Simulation summary

crystal, space group, case, theory, calculated band-gap energy [eV]
La7Ag, Fm-3m, -, r²SCAN, 0.00
HgSiO3, R-3c, -, M08-HX, 6.15
Ni5CuGa4, P4/mmm, "(001) biaxial strain, ε = -2.4%", SOGGA, 0.00
AgBiTeSe, F-43m, -, r2SCAN+rVV10, 0.42